Calculated properties

DFT (r2SCAN) run on Tb2Ir2Pb (space group C2/c) finished: cell volume = 442.2 Å³, number of atoms in the cell = 20
GFN1-xTB (tight binding) run on TiO2 (space group P3121) finished: cell volume (9 atoms) = 153.2 Å³
DFT (PBEsol) run on YFePdSi2 (space group I-4m2) finished: cell volume (10 atoms) = 154.4 Å³
r2SCAN+U run on chromium(II) oxide (space group Cmcm) finished: cell volume = 95.44 Å³, number of atoms in the cell = 8
r2SCAN+U run on Zn2NiSeO6 (space group R3) finished: cell volume (hexagonal axes, Z = 3) = 300.0 Å³
DFT (r2SCAN) run on KNaLi2Be4Sb4 (space group C2/m) (remark: doubtful: this method may have relaxed the cell to another structure than the given one) finished: cell volume = 513.2 Å³, number of atoms in the cell = 24
DFT (r2SCAN) run on BaCaZn (space group P4/mmm) finished: cell volume = 220.1 Å³, number of formula units Z = 2, volume per atom = 36.69 Å³
r2SCAN+U run on FeGa2O4 (space group P2_1/m) finished: cell volume (Z = 2) = 183.8 Å³
DFT (PBEsol) run on Ta3C2As (space group P63/mmc) finished: cell volume (12 atoms) = 154.0 Å³, volume per atom = 12.83 Å³
rVV10 run on Hf2Ti2Se3S5 (space group P1) finished: cell volume = 268.6 Å³, number of formula units Z = 1
DFT (LDA) run on IrCu2 (space group C2/m) finished: cell volume (12 atoms) = 145.2 Å³
DFT (r2SCAN) run on Pb2GdAl3O8 (space group Pn-3m) finished: cell volume (Z = 4) = 852.9 Å³
DFT (PBEsol) run on CoNiSi4 (space group R-3m) finished: cell volume (hexagonal axes) = 227.4 Å³, number of formula units Z = 3, volume per atom = 12.64 Å³
DFT (PBEsol) run on AgTlTe (space group Pnma) finished: cell volume = 321.8 Å³, number of atoms in the cell = 12
r2SCANh run on BiGa3Nb12O36 (space group Cm) finished: cell volume (Z = 2) = 1290 Å³, volume per atom = 12.40 Å³
DFT (PBEsol) run on Mg2Cu3SbO6 (space group R-3c) finished: cell volume (hexagonal axes) = 855.4 Å³, number of atoms in the cell = 72
rev-vdW-DF2 run on GaIBr2Cl2 (space group P2/c) finished: cell volume = 404.5 Å³, number of atoms in the cell = 12
MACE-MPA-0 (machine-learned potential) run on GaVC2 (space group R3m) finished: cell volume (hexagonal axes) = 144.6 Å³, number of atoms in the cell = 12, volume per atom = 12.05 Å³
DFT (r2SCAN) run on InAl4N2P3 (space group R3m) finished: cell volume (hexagonal axes) = 516.3 Å³, number of atoms in the cell = 30
DFT (LDA) run on K2AlTlTe4 (space group I-42m) finished: cell volume (Z = 2) = 501.0 Å³
r2SCAN+SOC run on Cs2CdBr (space group Cmcm) finished: cell volume (16 atoms) = 840.3 Å³, volume per atom = 52.52 Å³
r2SCAN+U run on NiV4(PO4)6 (space group P-1) finished: cell volume = 398.7 Å³, number of atoms in the cell = 35, volume per atom = 11.39 Å³
DFT (LDA) run on Nb2CrMn (space group Fm-3m) finished: cell volume (16 atoms) = 220.5 Å³
DFT (PBEsol) run on Ra2SrPtO6 (space group Fm-3m) finished: cell volume (Z = 4) = 632.7 Å³
r2SCAN+D4 run on Li2HgCdBi2 (space group P2_1/m) finished: cell volume = 319.3 Å³, number of atoms in the cell = 12
DFT (PBE) run on ErNiGa (space group Pnma) finished: cell volume (12 atoms) = 211.1 Å³, volume per atom = 17.59 Å³
DFT (r2SCAN) run on TaNb3Rh12 (space group Im-3m) finished: cell volume (32 atoms) = 463.4 Å³
r2SCAN+rVV10 run on TlGeAsO6 (space group P2/m) finished: cell volume = 197.8 Å³, number of atoms in the cell = 18, volume per atom = 10.99 Å³
DFT (PBEsol) run on Mg2SiGeN4 (space group Pc) finished: cell volume = 179.4 Å³, number of atoms in the cell = 16
DFT (r2SCAN) run on Pt2BiSb (space group P-6m2) finished: cell volume = 87.96 Å³, number of formula units Z = 1
r2SCAN+D3(BJ) run on GaAl2N3 (space group C2/m) finished: cell volume (Z = 4) = 204.8 Å³
DFT (r2SCAN) run on NaLi3O2 (space group P4/nmm) finished: cell volume (12 atoms) = 107.0 Å³